| crystal | symmetry | theory | result |
|---|---|---|---|
| DyAgSn | P63mc | ab initio molecular dynamics (r2SCAN, at a learned potential's melting point) | enthalpy of fusion from ab initio molecular dynamics 79.5 kJ/mol; solid-to-liquid volumetric change at the melting point 5.9 %; mean atomic volume of the crystal at the computed melting point from first-principles molecular dynamics 25.35 Å^3/atom; AIMD liquid density at the calculated melting point 8.02 g cm⁻³; mean self-diffusion coefficient D of the liquid at the calculated melting temperature from ab initio molecular dynamics 1.4 10⁻⁵ cm²/s; DFT-MD melt DOS(EF) at the computed melting point 0.54 per eV and atom |
| LaPd8Ga4 | I4/mmm | r²SCAN | E above hull 58 meV/atom; atomisation energy per atom 4.39 eV/atom; D(EF) 0.44 per eV per atom; γ_band 13.5 mJ/(mol K²); volumetric mass density 10.05 g cm⁻³ |
| Mg6Ag5Al | Immm | r²SCAN | E above hull 24 meV/atom; atomisation energy per atom 2.52 eV/atom; D(EF) 0.24 per eV per atom; γ_band 6.8 mJ/(mol K²); volumetric mass density 5.43 g cm⁻³ |
| W5Nb | P4/mmm | PBEsol+DMFT | electronic specific-heat coefficient γ 6.030 mJ/(mol K²) |
| Sc2ZrP | Cmcm | r²SCAN | E above hull 17 meV/atom; atomisation energy per atom 5.18 eV/atom; D(EF) 0.55 per eV per atom; γ_band 5.16 mJ/(mol K²); volumetric mass density 4.39 g cm⁻³ |
| TiNbAl2 | P4/mmm | GGA-PBEsol | lowest Γ-point phonon frequency excluding acoustic modes (imaginary reported as negative) 239.3 1/cm; linear CTE α_avg (300 K) 8.175 ppm/K; Grüneisen constant γ at 300 K 1.444; heat capacity Cp at 300 K 91.76 J/(mol K); S(298.15 K) 100.96 J/(mol K) |
| Sc4ON3 | Pm-3m | r²SCAN | E above hull 12 meV/atom; atomisation energy per atom 6.66 eV/atom; D(EF) 0.16 per eV per atom; γ_band 3.12 mJ/(mol K²); volumetric mass density 4.40 g cm⁻³ |
| FeP3N6 | P43212 | PET-OMat, harmonic, at constant volume, on a structure that the potential relaxed and DFT didn't | harmonic heat capacity at 298 K by a learned potential 144 J/(mol K) |
| Y2Ir5ZnB2 | P4/mbm | r²SCAN | E above hull 32 meV/atom; atomisation energy per atom 6.50 eV/atom; D(EF) 0.35 per eV per atom; γ_band 8.2 mJ/(mol K²); volumetric mass density 14.25 g cm⁻³; E_form (SOC) -0.708 eV/atom |
| MgZrPdAl | F-43m | PBEsol+DMFT | electronic specific-heat coefficient γ 4.040 mJ/(mol K²) |
| Ca2AuAs | Fm-3m | GGA-PBEsol | lowest Γ-point phonon frequency excluding acoustic modes (imaginary reported as negative) 59.34 1/cm; linear CTE α_avg (300 K) 17.51 ppm/K; Grüneisen constant γ at 300 K 1.712; heat capacity Cp at 300 K 99.00 J/(mol K); S(298.15 K) 169.88 J/(mol K) |
| Rh3CuB2 | C2/m | r²SCAN | E above hull 72 meV/atom; atomisation energy per atom 5.68 eV/atom; D(EF) 0.44 per eV per atom; γ_band 6.24 mJ/(mol K²); volumetric mass density 9.96 g cm⁻³ |